Computed values

Q: What does linear response in r²SCAN give for PdBe2 (Fd-3m, No. 227) (spin-orbit: if heavy)?
A: The electron-phonon mass enhancement parameter λ at the r2SCAN level, after any spin-orbit coupling correction is 0.65.